Computed values

Q: What does r²SCAN give for MnNi2Pt8 [C2/m]?
A: The μ_0M is 0.61 T and the spin polarization at the Fermi level is -15 %.

Q: What does r²SCAN give for Mn14CoRu [Cmmm]?
A: The μ_0M is 0.45 T and the spin polarization at the Fermi level is 0.0 %.

Q: What does r2SCAN+rVV10 give for NbW2Te2Se4 [P3m1]?
A: The μ_0M is 0.048 T and the spin polarization at the Fermi level is 17 %.

Q: What does r2SCAN+rVV10 give for Rb2NaNp3S8 [Pc]?
A: The μ_0M is 0.22 T.

Q: What does r2SCAN+U give for NiIr3O6 [P2/m]?
A: The μ_0M is 0.17 T and the spin polarization at the Fermi level is 54 %.

Task: estimate the r²SCAN result for CoRuTe4 [P21/c].
Answer: μ_0M 0.084 T and spin polarization at the Fermi level 90 %

Q: What does r2SCAN+rVV10 give for KCuPu2Cl8 [P-1]?
A: The μ_0M is 0.36 T.

Q: What does r2SCAN+rVV10 give for KGdSiTe4 [P21]?
A: The μ_0M is 0.34 T.

Q: What does r²SCAN give for VCoB [P-62m]?
A: The μ_0M is 0.66 T and the spin polarization at the Fermi level is 47 %.

Q: What does r2SCAN+rVV10 give for U2S3I2 [C2/m]?
A: The μ_0M is 0.25 T.

Q: What does r²SCAN give for Co5Ga [Cmmm]?
A: The μ_0M is 1.55 T and the spin polarization at the Fermi level is -71 %.

Q: What does r²SCAN give for NiPd6Ag [P4/mmm]?
A: The μ_0M is 0.26 T.

Q: What does r²SCAN give for La3Fe2Si2N3 [I4/mmm]?
A: The μ_0M is 0.28 T and the spin polarization at the Fermi level is 65 %.

Task: estimate the r²SCAN result for Eu2MgH6 [P-3m1].
Answer: μ_0M 1.60 T

Task: estimate the r²SCAN result for ZrVCo4 [F-43m].
Answer: μ_0M 1.07 T and spin polarization at the Fermi level -65 %

Q: What does r²SCAN give for Ti2NbCo3 [Imma]?
A: The μ_0M is 0.53 T and the spin polarization at the Fermi level is 58 %.

Q: What does r2SCAN+U give for Ba4FeIr2O10 [Cmc21]?
A: The μ_0M is 0.28 T and the spin polarization at the Fermi level is -90 %.

Q: What does r²SCAN give for Sc8FeSn2 [Immm]?
A: The μ_0M is 0.22 T and the spin polarization at the Fermi level is 36 %.

Q: What does r2SCAN+U give for Ca2MnAlO6 [P21/c]?
A: The μ_0M is 0.45 T and the spin polarization at the Fermi level is -100 %.

Task: estimate the r²SCAN result for MgNiIr [Imma].
Answer: μ_0M 0.017 T and spin polarization at the Fermi level 0.0 %

Task: estimate the r²SCAN result for Ti4AlBi2 [I4/mcm].
Answer: μ_0M 0.31 T and spin polarization at the Fermi level -18 %

Q: What does r2SCAN+U give for Ni5(Se2O5)2(HSeO3)2Cl4 [C2/c]?
A: The μ_0M is 0.045 T.

Task: estimate the r²SCAN result for Ti5ZnAl2 [I4/mmm].
Answer: μ_0M 0.073 T and spin polarization at the Fermi level -15 %

Q: What does r²SCAN give for Ti5FeSb2 [I4/mcm]?
A: The μ_0M is 0.21 T and the spin polarization at the Fermi level is 17 %.